We ran r²SCAN+rVV10 on Ca3Co2O4Br2 [Immm] and found that its unit-cell volume is 341.2 Å³ and its number of formula units Z is 2.

When CuAu-I AlGaAs2 is calculated with r²SCANh, the unit-cell volume (4 atoms) is 90.76 Å³.

When HfAsPS2 [No. 156] is calculated with r²SCAN+rVV10, the unit-cell volume (Z = 1) is 113.4 Å³.

When rock-salt titanium nitride [No. 225] is calculated with SevenNet-l3i5 (machine-learned potential), the unit-cell volume is 76.82 Å³ and the number of atoms in the cell is 8.

When Al6GaAs6Sb [No. 160] is calculated with optB88-vdW, the unit-cell volume (hexagonal axes, Z = 3) is 1031 Å³.

When wurtzite beryllium telluride is calculated with GFN1-xTB (tight binding), the unit-cell volume (Z = 2) is 85.66 Å³ and the volume per atom is 21.42 Å³.

When Mn2CaSr3O8 [No. 99] is calculated with r²SCAN+U, the unit-cell volume is 174.9 Å³, the number of atoms in the cell is 14 and the volume per atom is 12.49 Å³.

We ran PBEsol on YNi4B [P6/mmm] and found that its unit-cell volume is 143.9 Å³ and its number of atoms in the cell is 12.